Computed values

Calculations on the 237Np Mössbauer spectrum of Tl2SrNpF8 (space group Pmmm) with r²SCAN yield an isomer shift at Np nuclei (NpAl2 standard) of -4 mm/s. With r2SCAN+rVV10, we obtain for the 237Np Mössbauer effect in Ba2AgNpSe5 (space group Cmc21, no. 36) an isomer shift at Np nuclei (NpAl2 standard) of -6 mm/s. Calculations on the 237Np Mössbauer spectrum of NpBr3 (space group P63/m) with r²SCAN yield an isomer shift at Np nuclei (NpAl2 standard) of 34 mm/s. With r²SCAN, we obtain for the 237Np Mössbauer spectrum of Na2ScNpS4 (space group P2/m) an isomer shift at Np nuclei (NpAl2 standard) of 19 mm/s. Calculations on the 237Np Mössbauer effect in Na3NpZr2S6 (space group C2/m, no. 12) with r²SCAN yield an isomer shift at Np nuclei (NpAl2 standard) of 15 mm/s. With r2SCAN+rVV10, we obtain for the 237Np Mössbauer effect in Rb2NpPuSe4 (space group P2/m, no. 10) an isomer shift at Np nuclei (NpAl2 standard) of 23 mm/s. Calculations on the 237Np Mössbauer effect in CdRhNpO6 (space group P-31c, no. 163) with r²SCAN yield an isomer shift at Np nuclei (NpAl2 standard) of -59 mm/s.